Computed values

| compound | symmetry | system | method | remark | result |
|---|---|---|---|---|---|
| rhombohedral BaTiO3 | - | iron dopant on a barium site | r²SCAN with HSE06 band edges | further charges may be stable | zero-phonon line (ZPL) for hole capture at q = 0 2.42 eV; Franck–Condon shift for hole capture at charge 0 1.67 eV; avg. phonon energy (h⁺ capture at q = 0) 38 meV; lower limit of the Huang-Rhys parameter for hole capture at q = 0 43.7; classical NMP hole-capture barrier (initial charge state 0) 0.08 eV |
| Mg3WN4 | Pmn21, orthorhombic | magnesium self-interstitial | r²SCAN with HSE06 band edges | - | zero-phonon line (ZPL) for hole capture at q = +1 3.55 eV; avg. phonon energy (h⁺ capture at q = +1) 82 meV; vertical emission energy for radiative hole capture by the +1 state 2.74 eV |
| Sr2BiScO6 | P21/c, monoclinic | nitrogen dopant on an oxygen site, 4e (0.33, 0.21, 0.04) | r²SCAN with HSE06 band edges | - | zero-phonon line (ZPL) for hole capture at q = -1 2.26 eV; Franck–Condon shift for hole capture at charge -1 0.87 eV; avg. phonon energy (h⁺ capture at q = -1) 53 meV; lower limit of the Huang-Rhys parameter for hole capture at q = -1 16.4; classical NMP hole-capture barrier (initial charge state -1) 0.56 eV; vertical emission energy for radiative hole capture by the -1 state 1.39 eV |
| zircon-type LuVO4 | I41/amd, tetragonal | molybdenum dopant on a vanadium site | r²SCAN with HSE06 band edges | further charges may be stable | zero-phonon line (ZPL) for hole capture at q = 0 3.63 eV; Franck–Condon shift for hole capture at charge 0 1.04 eV; avg. phonon energy (h⁺ capture at q = 0) 77 meV; lower limit of the Huang-Rhys parameter for hole capture at q = 0 13.5; classical NMP hole-capture barrier (initial charge state 0) 1.63 eV; vertical emission energy for radiative hole capture by the 0 state 2.60 eV |